r2SCAN predicts that La2Pd4GaSb3 (space group P-4m2) has an average QTAIM charge of La of 1.60 e, an average QTAIM charge of Pd of -0.75 e, an average QTAIM charge of Ga of 0.18 e and an average QTAIM charge of Sb of -0.12 e.

r2SCAN predicts that SnCd4Se4Te (space group R3m) has a density of states N(E) averaged over approximately EF ± 0.2 eV of 0.126 states/eV per atom.

r2SCAN gives SrAgF6 (space group R-3m) a net magnetization of 0.11 T and a spin polarization at the Fermi level of 100 %.

HSE06 gives In3GaO6 (indium gallium oxide) (space group Pnma) a calculated minimum direct band gap of 2.83 eV and a calculated band gap with SOC of 2.80 eV.